Al3S4 in C2/m was studied in r²SCAN+D4, where its cell volume V equals 242.0 Å³ and its number of formula units Z equals 2.
SbVS4 in P63/mmc was studied in PBE+D3(BJ), where its cell volume V (Z = 2) equals 232.2 Å³ and its volume per atom equals 19.35 Å³.
Within r2SCAN, La2AgS4 in P21/c is found to have a cell volume V (28 atoms) of 651.0 Å³.
SrZnH in Pnma was studied in r²SCAN+rVV10, where its cell volume V (12 atoms) equals 245.3 Å³.
Within r2SCAN, SrCaVMoO6 in P21 is found to have a cell volume V (Z = 2) of 234.2 Å³ and a volume per atom of 11.71 Å³.
Within SevenNet-0 (machine-learned potential), Mg2TiVIr2Zn2 in P-4m2 is found to have a cell volume V (8 atoms) of 121.2 Å³.
YRu2Si2 in I4/mmm was studied in PBE, where its cell volume V (Z = 2) equals 167.5 Å³.
Within r²SCAN+D3(BJ)-ATM, SbI3ClF7 in P1 is found to have a cell volume V of 291.7 Å³, a number of formula units Z of 1 and a volume per atom of 24.31 Å³.
Within HSE06, KNa4I5 in R-3m is found to have a cell volume V (hexagonal axes, 30 atoms) of 1087 Å³.
Within r2SCAN, Rb2K2O(NO2)2 in Immm is found to have a cell volume V (Z = 2) of 454.3 Å³ and a volume per atom of 20.65 Å³.
In2NAs in P3m1 was studied in r²SCAN+SOC, where its cell volume V (Z = 3) equals 257.2 Å³.
Within r2SCAN, Rh5Pd2Zn in I4/mmm is found to have a cell volume V (Z = 2) of 224.5 Å³.